| crystal | symmetry | functional | result |
|---|---|---|---|
| Ta6VAl | Pm-3 | r2SCAN meta-GGA | mean Bader charge on tantalum atoms -0.05 e; mean Bader charge on vanadium atoms 0.36 e; mean Bader charge on aluminum atoms -0.08 e |
| Nb2MnSi2 | P4/mbm | r2SCAN meta-GGA | mean Bader charge on niobium atoms 0.87 e; mean Bader charge on manganese atoms 0.32 e; mean Bader charge on silicon atoms -1.03 e |
| Ca2Rh5SiB2 | P4/mbm | r2SCAN meta-GGA | mean Bader charge on calcium atoms 1.29 e; mean Bader charge on rhodium atoms -0.54 e; mean Bader charge on silicon atoms 0.36 e; mean Bader charge on boron atoms -0.13 e |
| TlYP2S6 | P21 | r2SCAN meta-GGA | mean Bader charge on thallium atoms 0.69 e; mean Bader charge on yttrium atoms 2.06 e; mean Bader charge on phosphorus atoms 1.39 e; mean Bader charge on sulfur atoms -0.92 e |
| Zn2VWO6 | P21/c | r2SCAN+U | mean Bader charge on zinc atoms 1.36 e; mean Bader charge on vanadium atoms 1.97 e; mean Bader charge on tungsten atoms 2.88 e; mean Bader charge on oxygen atoms -1.26 e |
| La2IrSi3 | P6/mmm | r2SCAN meta-GGA | mean Bader charge on lanthanum atoms 1.55 e; mean Bader charge on iridium atoms -1.78 e; mean Bader charge on silicon atoms -0.44 e |
| Sc6ZnP2Se3 | C2/m | r2SCAN meta-GGA | mean Bader charge on scandium atoms 1.62 e; mean Bader charge on zinc atoms -1.62 e; mean Bader charge on phosphorus atoms -1.90 e; mean Bader charge on selenium atoms -1.44 e |
| V2RhPd8 | C2/m | r2SCAN meta-GGA | mean Bader charge on vanadium atoms 1.23 e; mean Bader charge on rhodium atoms 0.03 e; mean Bader charge on palladium atoms -0.31 e |
| YMg6Zn6 | Immm | r2SCAN meta-GGA | mean Bader charge on yttrium atoms 1.35 e; mean Bader charge on zinc atoms -1.49 e |
| SrAu2Al3 | C2/m | r2SCAN meta-GGA | mean Bader charge on strontium atoms 1.40 e; mean Bader charge on gold atoms -2.88 e; mean Bader charge on aluminum atoms 1.46 e |
| Y2Ir12P7 | P-3 | r2SCAN meta-GGA | mean Bader charge on yttrium atoms 1.83 e; mean Bader charge on iridium atoms -0.34 e; mean Bader charge on phosphorus atoms 0.05 e |
| CeAgI6 | P-1 | r2SCAN+rVV10 | mean Bader charge on silver atoms 0.39 e; mean Bader charge on cerium atoms 1.83 e; mean Bader charge on iodine atoms -0.37 e |
| Hf2NiPt5 | Pbam | r2SCAN meta-GGA | mean Bader charge on hafnium atoms 1.96 e; mean Bader charge on nickel atoms -0.04 e; mean Bader charge on platinum atoms -0.78 e |
| cubic antiperovskite La3AlN | - | r2SCAN+rVV10 | mean Bader charge on lanthanum atoms 1.23 e; mean Bader charge on aluminum atoms -1.84 e; mean Bader charge on nitrogen atoms -1.85 e |
| Ba3Fe2RuO9 | P-3m1 | r2SCAN+U | mean Bader charge on barium atoms 1.59 e; mean Bader charge on iron atoms 1.88 e; mean Bader charge on ruthenium atoms 2.18 e; mean Bader charge on oxygen atoms -1.19 e |
| Cs4PbU3O12 | Im-3m | r2SCAN meta-GGA | mean Bader charge on cesium atoms 0.85 e; mean Bader charge on lead atoms 1.48 e; mean Bader charge on uranium atoms 2.96 e; mean Bader charge on oxygen atoms -1.15 e |